Computed values

| formula | functional | remark | result |
|---|---|---|---|
| AgAlTe2(103) [I-42d] on a WSe2(0001) [P63/mmc] substrate | r2SCAN+rVV10 | - | work of separation W_sep 0.202 J m-2; shortest interfacial contact distance 2.88 Å; potential step due to the interface dipole 0.441 eV |
| In(110) [I4/mmm] on a Si2CN4(100) [Aea2] substrate | r2SCAN+rVV10 | this method failed a lab check: work of separation | work of separation W_sep 0.922 J m-2 |
| Ti(0001) [P63/mmc] on a Ti2C(111) [Fd-3m] substrate | r2SCAN+rVV10 | - | work of separation W_sep 5.57 J m-2; shortest interfacial contact distance 2.10 Å; work function difference (Ti minus Ti2C) -0.616 eV |
| I-42m Zr3GeO8(001) on Pnma Sr3SiO(010) | r2SCAN+rVV10 | - | work of separation W_sep 2.25 J m-2; shortest interfacial contact distance 2.11 Å; potential step due to the interface dipole 2.84 eV |
| TaMoN(001) [P4/nmm] on a TiGe2(111) [Fddd] substrate | r2SCAN+rVV10 | - | work of separation W_sep 1.43 J m-2; shortest interfacial contact distance 2.65 Å; work function difference (TaMoN minus TiGe2) -1.77 eV |
| LaRh(010) [Cmcm] on a Pd(110) [Fm-3m] substrate | r2SCAN+rVV10 | - | work of separation W_sep 3.64 J m-2; shortest interfacial contact distance 2.73 Å; work function difference (LaRh minus Pd) -1.99 eV |
| P-3m1 MgI2(0001) on P63/mmc MoSe2(0001) | r2SCAN+rVV10 | - | work of separation W_sep 0.215 J m-2; shortest interfacial contact distance 3.78 Å; potential step due to the interface dipole -0.128 eV |
| Pt(111) [Fm-3m] on a B6O(0001) [R-3m] substrate | r2SCAN+rVV10 | this method failed a lab check: work of separation | work of separation W_sep 4.71 J m-2 |
| Fm-3m Ag(111) on C2/m NbTe2(20-1) | r2SCAN+rVV10 | - | work of separation W_sep 1.01 J m-2; shortest interfacial contact distance 2.80 Å; work function difference (Ag minus NbTe2) -0.357 eV |
| Al(100) [Fm-3m] on a Zr2Ni(110) [I4/mcm] substrate | r2SCAN+rVV10 | - | work of separation W_sep 3.35 J m-2; shortest interfacial contact distance 2.63 Å; work function difference (Al minus Zr2Ni) 0.854 eV |
| MoO2(100) [P42/mnm] on a ZrC(100) [Fm-3m] substrate | r2SCAN+rVV10 | - | work of separation W_sep 1.06 J m-2; shortest interfacial contact distance 2.00 Å; work function difference (MoO2 minus ZrC) 1.58 eV |
| Pd13Te3(111) [Fd-3m] on a Cu(111) [Fm-3m] substrate | r2SCAN+rVV10 | - | work of separation W_sep 2.89 J m-2; shortest interfacial contact distance 2.42 Å; work function difference (Pd13Te3 minus Cu) -0.276 eV |
| P21/m HfS3(001) on R-3c IrF3(10-14) | r2SCAN+rVV10 | - | work of separation W_sep 1.58 J m-2; shortest interfacial contact distance 2.20 Å; potential step due to the interface dipole -2.33 eV |
| SiS2(110) [Ibam] on a CdCN2(01-12) [R-3m] substrate | r2SCAN+rVV10 | - | work of separation W_sep 0.234 J m-2; shortest interfacial contact distance 3.03 Å; potential step due to the interface dipole -0.281 eV |
| LaCuO3(01-12) [R-3c] on a CaSnO3(10-14) [R-3] substrate | r2SCAN+rVV10 | this method failed a lab check: work of separation | work of separation W_sep 1.44 J m-2 |
| LiTl(110) [Pm-3m] on a LiPb(01-12) [R-3m] substrate | r2SCAN+rVV10 | - | work of separation W_sep 1.14 J m-2; shortest interfacial contact distance 2.98 Å; work function difference (LiTl minus LiPb) -0.257 eV |
| Ag(001) on HfO2(−111) (baddeleyite structure) | r2SCAN+rVV10 | this method failed a lab check: a work of adhesion's change between two substrates | work of separation W_sep 0.790 J m-2; adhesion energy Wad (capped at twice the metal's surface energy) 0.792 J m-2; wetting angle θ 113 deg |
| MnPt(101) [P4/mmm] on a Sr3V2O8(0001) [R-3m] substrate | r2SCAN+rVV10 | this method failed a lab check: work of separation | work of separation W_sep 0.954 J m-2 |
| Ca3PN(110) [Pm-3m] on a MoS2(0001) [P63/mmc] substrate | r2SCAN+rVV10 | - | work of separation W_sep 0.69 J m-2; shortest interfacial contact distance 2.85 Å |
| DyCl3(001) [Cmcm] on an OsSb2(010) [Pnnm] substrate | r2SCAN+rVV10 | - | work of separation W_sep 0.48 J m-2; shortest interfacial contact distance 2.55 Å; potential step due to the interface dipole 0.30 eV |
| BAs(100) [F-43m] on an OsSi(100) [P213] substrate, lattice match 2 | r2SCAN+rVV10 | - | work of separation W_sep 2.83 J m-2; shortest interfacial contact distance 2.33 Å |
| Mo2C(111) with a Rh(111) overlayer | r2SCAN+rVV10 | this method failed its lab check | work of separation W_sep 4.25 J m-2; adhesion energy Wad (capped at twice the metal's surface energy) 4.25 J m-2; wetting angle θ 54 deg |
| Ag(100) [Fm-3m] on a La(100) [Fm-3m] substrate, lattice match 4 | r2SCAN+rVV10 | - | work of separation W_sep 1.89 J m-2; shortest interfacial contact distance 2.94 Å; work function difference (Ag minus La) 1.46 eV |
| BaPdS2(110) [Cmcm] on a RbSmO2(0001) [R-3m] substrate | r2SCAN+rVV10 | - | work of separation W_sep 0.31 J m-2; shortest interfacial contact distance 3.10 Å; potential step due to the interface dipole 1.33 eV |